First-principles data

We ran r2SCAN on V3Al [P4/mmm] and found that its V 3d orbital occupancy per atom is 3.9, its barycentre of the filled part of the V 3d band referenced to the Fermi energy is -1.58 eV, its Al 3p orbital occupancy per atom is 2.6 and its barycentre of the filled part of the Al 3p band referenced to the Fermi energy is -2.77 eV.

When AcAu3Sc4O12 [Im-3] is calculated with r2SCAN, the Ac 5f orbital occupancy per atom is 0.4, the occupied Ac 5f band center relative to the valence band maximum is -2.53 eV, the O 2p orbital occupancy per atom is 4.9 and the occupied O 2p band center relative to the valence band maximum is -2.47 eV.